Computed values

Calculations on monoclinic Cr2IrSe5 (P2_1/m) with r2SCAN+rVV10 yield a highest magnetic moment on any atom of 2.89 μ_B, a J_s of 0.00 T and a magnetic energy difference ΔE = E_other − E_FM (lowest-energy other order) of -10 meV per magnetic atom.